Computed values

Q: What does DFT-r2SCAN give for Cd2PbZnSTe3 [Amm2]?
A: The mass density is 6.236 g cm⁻³, the mean nearest-neighbour (NN) spacing is 2.722 angstrom, the lattice parameter a is 4.373 angstrom, the cell parameter along the b axis is 10.45 angstrom, the lattice parameter c is 10.63 angstrom and the average Pb-site bond length (4 nearest neighbors) is 3.039 angstrom.

Task: estimate the r²SCAN+rVV10 result for Ru2Re(NH3)10Cl10 [C2/m].
Answer: mass density 2.63 g cm⁻³

Q: What does r²SCAN+rVV10 give for LiZr2Bi3 [P-4m2]?
A: The mass density is 9.24 g cm⁻³, the decomposition energy (negative if stable) is 112 meV per atom, the cohesive energy Ec is 3.92 eV per atom and the DOS(EF) is 0.49 per eV per atom.

Q: What does DFT-PBEsol give for KFeS3 [R-3m]?
A: The mass density is 3.049 g cm⁻³, the mean nearest-neighbour (NN) spacing is 2.394 angstrom, the lattice parameter a is 6.025 angstrom, the lattice parameter c is 19.87 angstrom and the average S-site bond length (2 nearest neighbors) is 2.204 angstrom.

Task: estimate the r²SCAN+rVV10 result for NdYCl3 [C2/m].
Answer: mass density 4.18 g cm⁻³ and decomposition energy (negative if stable) 3 meV per atom

Task: estimate the r²SCAN+rVV10 result for melt-quenched amorphous 58.5ZrO2–15.2Ta2O5–19.5SiO2–6.7Y2O3 (mol%) (remark: a learned potential made the glass).
Answer: ρ 5.70 g cm⁻³

Q: What does DFT-r2SCAN give for Mg3Se2S [Cc]?
A: The mass density is 2.91 g cm⁻³, the decomposition energy (negative if stable) is 18 meV per atom and the cohesive energy Ec is 3.71 eV per atom.

Task: estimate the r²SCAN+rVV10 result for melt-quenched amorphous Ge18Sb11Si10Te61 (remark: a learned potential made the glass).
Answer: ρ 5.255 g cm⁻³, elastic modulus 21.254 GPa, average number of nearest neighbors per atom 2.750, mean bond length 2.701 angstrom and ΔEf 0.021 eV per atom

Q: What does DFT-PBEsol give for FeMn3Pd3 [Cm] (remark: not the ground state)?
A: The mass density is 9.166 g cm⁻³, the mean nearest-neighbour (NN) spacing is 2.600 angstrom, the lattice parameter a is 8.998 angstrom, the cell parameter along the b axis is 2.791 angstrom, the lattice parameter c is 7.800 angstrom and the lattice parameter β (conventional cell) is 93.07 °.

Q: What does r²SCAN+rVV10 give for Sr2Pd4SnBi3 [P-4m2]?
A: The mass density is 9.12 g cm⁻³.

Q: What does r²SCAN+rVV10 give for As2TeSe2 [C2/m]?
A: The mass density is 5.55 g cm⁻³, the decomposition energy (negative if stable) is 2 meV per atom and the cohesive energy Ec is 2.90 eV per atom.

Q: What does r²SCAN+rVV10 give for melt-quenched amorphous Sb27Te50Se23 (remark: a learned potential made the glass)?
A: The ρ is 5.659 g cm⁻³, the elastic modulus is 20.235 GPa, the average number of nearest neighbors per atom is 2.539, the mean bond length is 2.798 angstrom and the ΔEf is -0.030 eV per atom.